First-principles data

1. NiZr2N2 (I4/mmm): PBEsol, harmonic PBEsol highest phonon frequency ω_max 641 1/cm, largest imaginary phonon frequency from PBEsol (shown as negative, 0 if none) 0 1/cm, lowest Γ-point optical phonon frequency (PBEsol, negative if imaginary) 163 1/cm, constant-volume heat capacity at 298 K (PBEsol, harmonic approximation) 98.5 J/(mol K)
2. infinite-layer SrCuO2 (P4/mmm): PBEsol, harmonic PBEsol highest phonon frequency ω_max 521 1/cm, largest imaginary phonon frequency from PBEsol (shown as negative, 0 if none) 0 1/cm, lowest Γ-point optical phonon frequency (PBEsol, negative if imaginary) 147 1/cm, constant-volume heat capacity at 298 K (PBEsol, harmonic approximation) 86.8 J/(mol K)
3. Sr4SbAsO (I4mm, #107): PBEsol, harmonic PBEsol highest phonon frequency ω_max 411 1/cm, largest imaginary phonon frequency from PBEsol (shown as negative, 0 if none) 0 1/cm, lowest optical phonon frequency at Γ (PBEsol, negative if imaginary) 70 1/cm, constant-volume heat capacity at 298 K (PBEsol, harmonic approximation) 166.6 J/(mol K), average Sr vibrational frequency (PBEsol) 110 1/cm, PBEsol rms displacement of Sr along one axis at 298 K 0.114 Å
4. CsNaPdSb2 (Cmcm, #63): harmonic phonons (PBEsol, with r2SCAN's Born charges) PBEsol highest phonon frequency ω_max 237 1/cm, largest imaginary phonon frequency from PBEsol (shown as negative, 0 if none) 0 1/cm, lowest optical phonon frequency at Γ (PBEsol, negative if imaginary) 36 1/cm, constant-volume heat capacity at 298 K (PBEsol, harmonic approximation) 121.5 J/(mol K), average Cs vibrational frequency (PBEsol) 58 1/cm, PBEsol rms displacement of Cs along one axis at 298 K 0.151 Å